Calculated properties

[r2SCAN meta-GGA] Cu2ZrGa [P63/mmc, #194] (remark: metallic, and in good metals electrons carry most of the heat): electronic thermal conductivity κe at 300 K estimated using the Wiedemann-Franz law = 20 W m-1 K-1, B/G ratio = 2.18, speed of longitudinal sound waves = 5.36 km s⁻¹, transverse acoustic velocity = 2.86 km s⁻¹, vm = 3.20 km s⁻¹, Debye temp. = 385 K, minimum lattice contribution to the thermal conductivity = 1.0 W m-1 K-1
[r2SCAN meta-GGA] DyOs2Si2 [I4/mmm, #139]: modulus of rigidity (G) = 92.0 GPa, modulus of elasticity = 236 GPa, Poisson's ratio ν = 0.28, calculated density = 12 g/cm³, bulk modulus under hydrostatic loading = 180 GPa, universal anisotropy index (5G_V/GR + KV/KR − 6) = 0.16